crystal	space group	theory	reflectance (450 nm) [%]	reflectance (550 nm) [%]	reflectance (633 nm) [%]	reflectance (650 nm) [%]
La$_{3}$Pt$_{4}$Al$_{2}$	C2/m	r2SCAN meta-GGA	42	46	54	55